1. amorphous As27Ge15Se43Te15: r2SCAN+rVV10 (remark: a learned potential made the glass) specific heat capacity in the harmonic approximation at 100 K 0.207 J/(g K), specific heat capacity in the harmonic approximation at 150 K 0.246 J/(g K), specific heat capacity in the harmonic approximation at 200 K 0.265 J/(g K), specific heat capacity in the harmonic approximation at 250 K 0.275 J/(g K), specific heat capacity in the harmonic approximation at 300 K 0.281 J/(g K), specific heat capacity in the harmonic approximation at 400 K 0.288 J/(g K)
2. amorphous Al65Si19B16 oxynitride with 38% N: r2SCAN+rVV10 (remark: a learned potential made the glass) specific heat capacity in the harmonic approximation at 500 K 1.03 J/(g K), specific heat capacity in the harmonic approximation at 600 K 1.10 J/(g K)
3. amorphous Hf41Al39Si20 oxynitride with 45% N: r2SCAN+rVV10 (remark: a learned potential made the glass) specific heat capacity in the harmonic approximation at 100 K 0.132 J/(g K), specific heat capacity in the harmonic approximation at 150 K 0.208 J/(g K), specific heat capacity in the harmonic approximation at 200 K 0.275 J/(g K), specific heat capacity in the harmonic approximation at 250 K 0.329 J/(g K), specific heat capacity in the harmonic approximation at 300 K 0.372 J/(g K), specific heat capacity in the harmonic approximation at 400 K 0.431 J/(g K)
4. amorphous Ge18P7Te75 (at.%): r2SCAN+rVV10 (remark: a learned potential made the glass) specific heat capacity in the harmonic approximation at 500 K 0.222 J/(g K), specific heat capacity in the harmonic approximation at 600 K 0.223 J/(g K)
5. amorphous Zr0.34La0.31Mg0.24Hf0.11O1.332N0.182: r2SCAN+rVV10 (remark: a learned potential made the glass) specific heat capacity in the harmonic approximation at 500 K 0.462 J/(g K), specific heat capacity in the harmonic approximation at 600 K 0.475 J/(g K)
6. amorphous (TiO2)0.442(Nb2O5)0.061(Bi2O3)0.044(TeO2)0.453: r2SCAN+rVV10 (remark: a learned potential made the glass) specific heat capacity in the harmonic approximation at 100 K 0.191 J/(g K), specific heat capacity in the harmonic approximation at 150 K 0.280 J/(g K), specific heat capacity in the harmonic approximation at 200 K 0.349 J/(g K), specific heat capacity in the harmonic approximation at 250 K 0.400 J/(g K), specific heat capacity in the harmonic approximation at 300 K 0.438 J/(g K), specific heat capacity in the harmonic approximation at 400 K 0.487 J/(g K)
7. amorphous (La2O3)0.313(Al2O3)0.214(HfO2)0.26(SiO2)0.214: r2SCAN+rVV10 (remark: a learned potential made the glass) specific heat capacity in the harmonic approximation at 100 K 0.169 J/(g K), specific heat capacity in the harmonic approximation at 150 K 0.247 J/(g K), specific heat capacity in the harmonic approximation at 200 K 0.308 J/(g K), specific heat capacity in the harmonic approximation at 250 K 0.354 J/(g K), specific heat capacity in the harmonic approximation at 300 K 0.389 J/(g K), specific heat capacity in the harmonic approximation at 400 K 0.436 J/(g K)
8. amorphous Si57H26N17 (mass density 2.455 g cm⁻³): r2SCAN+rVV10 (remark: a learned potential made the glass) specific heat capacity in the harmonic approximation at 500 K 1.02 J/(g K), specific heat capacity in the harmonic approximation at 600 K 1.09 J/(g K)
9. amorphous Al0.64Si0.25B0.11O0.829N0.53: r2SCAN+rVV10 (remark: a learned potential made the glass) specific heat capacity in the harmonic approximation at 100 K 0.214 J/(g K), specific heat capacity in the harmonic approximation at 150 K 0.383 J/(g K), specific heat capacity in the harmonic approximation at 200 K 0.534 J/(g K), specific heat capacity in the harmonic approximation at 250 K 0.662 J/(g K), specific heat capacity in the harmonic approximation at 300 K 0.767 J/(g K), specific heat capacity in the harmonic approximation at 400 K 0.919 J/(g K)
10. amorphous Fe50Sn50 (at.%): DFT-r2SCAN (remark: a learned potential made the glass; the alloy has partly unmixed) specific heat capacity in the harmonic approximation at 500 K 0.281 J/(g K), specific heat capacity in the harmonic approximation at 600 K 0.282 J/(g K)
11. amorphous Hf78Si22 oxide: r2SCAN+rVV10 (remark: a learned potential made the glass) specific heat capacity in the harmonic approximation at 500 K 0.366 J/(g K), specific heat capacity in the harmonic approximation at 600 K 0.381 J/(g K)
12. amorphous 63.4SiO2·36.6SrO: r2SCAN+rVV10 (remark: a learned potential made the glass) specific heat capacity in the harmonic approximation at 500 K 0.714 J/(g K), specific heat capacity in the harmonic approximation at 600 K 0.752 J/(g K)
13. a-Hf<sub>18.4</sub>Si<sub>8.3</sub>Al<sub>8</sub>O<sub>65.3</sub>: r2SCAN+rVV10 (remark: a learned potential made the glass) specific heat capacity in the harmonic approximation at 500 K 0.446 J/(g K), specific heat capacity in the harmonic approximation at 600 K 0.466 J/(g K)
14. amorphous (In2O3)0.299(SiO2)0.35(Ga2O3)0.161(SnO2)0.19: r2SCAN+rVV10 (remark: a learned potential made the glass) specific heat capacity in the harmonic approximation at 500 K 0.519 J/(g K), specific heat capacity in the harmonic approximation at 600 K 0.540 J/(g K)
15. amorphous (SiO2)0.925(B2O3)0.075: r2SCAN+rVV10 (remark: a learned potential made the glass) specific heat capacity in the harmonic approximation at 500 K 0.992 J/(g K), specific heat capacity in the harmonic approximation at 600 K 1.06 J/(g K)
16. amorphous As5Sb25Te45S25 (at.%): r2SCAN+rVV10 (remark: a learned potential made the glass) specific heat capacity in the harmonic approximation at 100 K 0.189 J/(g K), specific heat capacity in the harmonic approximation at 150 K 0.216 J/(g K), specific heat capacity in the harmonic approximation at 200 K 0.229 J/(g K), specific heat capacity in the harmonic approximation at 250 K 0.236 J/(g K), specific heat capacity in the harmonic approximation at 300 K 0.240 J/(g K), specific heat capacity in the harmonic approximation at 400 K 0.244 J/(g K)
17. amorphous Si0.8B0.2O0.271N1.086: r2SCAN+rVV10 (remark: a learned potential made the glass) specific heat capacity in the harmonic approximation at 500 K 0.998 J/(g K), specific heat capacity in the harmonic approximation at 600 K 1.08 J/(g K)
18. amorphous Ca70Zr20Mg5P5: DFT-r2SCAN (remark: a learned potential made the glass; the alloy has partly unmixed) specific heat capacity in the harmonic approximation at 500 K 0.501 J/(g K), specific heat capacity in the harmonic approximation at 600 K 0.503 J/(g K)
19. amorphous Si71La18B11 oxynitride with 27% N: r2SCAN+rVV10 (remark: a learned potential made the glass) specific heat capacity in the harmonic approximation at 100 K 0.207 J/(g K), specific heat capacity in the harmonic approximation at 150 K 0.320 J/(g K), specific heat capacity in the harmonic approximation at 200 K 0.415 J/(g K), specific heat capacity in the harmonic approximation at 250 K 0.496 J/(g K), specific heat capacity in the harmonic approximation at 300 K 0.563 J/(g K), specific heat capacity in the harmonic approximation at 400 K 0.664 J/(g K)
20. amorphous (TiO2)0.646(HfO2)0.312(Ta2O5)0.042: r2SCAN+rVV10 (remark: a learned potential made the glass) specific heat capacity in the harmonic approximation at 500 K 0.513 J/(g K), specific heat capacity in the harmonic approximation at 600 K 0.532 J/(g K)
21. amorphous C49H40B11 (mass density 1.410 g cm⁻³): r2SCAN+rVV10 (remark: a learned potential made the glass) specific heat capacity in the harmonic approximation at 500 K 1.82 J/(g K), specific heat capacity in the harmonic approximation at 600 K 2.05 J/(g K)
22. amorphous Si0.71Al0.29O0.397N0.972: r2SCAN+rVV10 (remark: a learned potential made the glass) specific heat capacity in the harmonic approximation at 100 K 0.183 J/(g K), specific heat capacity in the harmonic approximation at 150 K 0.341 J/(g K), specific heat capacity in the harmonic approximation at 200 K 0.485 J/(g K), specific heat capacity in the harmonic approximation at 250 K 0.610 J/(g K), specific heat capacity in the harmonic approximation at 300 K 0.715 J/(g K), specific heat capacity in the harmonic approximation at 400 K 0.870 J/(g K)
23. amorphous H50B20N18C12 at 2.376 g/cm³: r2SCAN+rVV10 (remark: a learned potential made the glass; the glass is under strong stress) specific heat capacity in the harmonic approximation at 500 K 1.80 J/(g K), specific heat capacity in the harmonic approximation at 600 K 2.09 J/(g K)
24. amorphous Hf58Y20Nb16Zr6 oxide: r2SCAN+rVV10 (remark: a learned potential made the glass) specific heat capacity in the harmonic approximation at 100 K 0.135 J/(g K), specific heat capacity in the harmonic approximation at 150 K 0.204 J/(g K), specific heat capacity in the harmonic approximation at 200 K 0.257 J/(g K), specific heat capacity in the harmonic approximation at 250 K 0.297 J/(g K), specific heat capacity in the harmonic approximation at 300 K 0.326 J/(g K), specific heat capacity in the harmonic approximation at 400 K 0.363 J/(g K)